Compound & Symmetry & Theory & Remark & Result \\
\hline
CsFeF$_3$ (cesium iron fluoride) & Cmmm, No. 65 & HSE & - & sizes of the largest moments within atomic spheres (Fe) 3.53 μB \\
perovskite-type RbNbO$_3$ & Amm2, No. 38 & r²SCAN & without LO-TO splitting & highest zone-center phonon 640 cm⁻¹ \\
Ga5PN2Sb2 & R3m & r²SCAN+D4 & - & volume 19.4 Å³ per atom \\
Ba$_5$Bi$_2$OSe & P4/mmm, No. 123 & SCAN & - & calculated band gap 0.72 eV \\